Computed values

Crystal & Symmetry & Theory & Result \\
\hline
monoclinic Mg3TeSe2 & #9 & r2SCAN+rVV10 & dNN(Mg–Se) 2.57 Å; dNN(Mg–Te) 2.76 Å \\
tetragonal Cs3BeCl5 & #140 & r2SCAN+rVV10 & dNN(Be–Cl) 2.03 Å; dNN(Cs–Cl) 3.38 Å \\
rhombohedral Sc3Ni7Cu2 & #166 & r²SCAN & shortest Ni–Ni bond length 2.38 Å; dNN(Ni–Cu) 2.42 Å; dNN(Sc–Ni) 2.73 Å; dNN(Sc–Cu) 2.78 Å \\
CoInCr4Se8 & F-43m & r²SCAN & dNN(Co–Se) 2.44 Å; dNN(Cr–Se) 2.55 Å; dNN(In–Se) 2.57 Å \\
monoclinic AcPuN2I & #11 & r2SCAN+rVV10 & dNN(Pu–N) 2.14 Å; dNN(Ac–N) 2.45 Å; dNN(Pu–I) 3.43 Å \\
monoclinic Na3Cr(PO4)2 & #12 & r2SCAN+U & dNN(P–O) 1.51 Å; dNN(Cr–O) 1.97 Å; dNN(Na–O) 2.25 Å \\
RbBe2PuF8 & R32 & r²SCAN & dNN(Be–F) 1.47 Å; dNN(Pu–F) 2.30 Å; dNN(Rb–F) 2.95 Å \\
triclinic C34H18O20Sr5 & #2 & r2SCAN+rVV10 & dNN(H–C) 1.08 Å; dNN(C–O) 1.25 Å; shortest C–C bond length 1.39 Å; dNN(Sr–O) 2.47 Å \\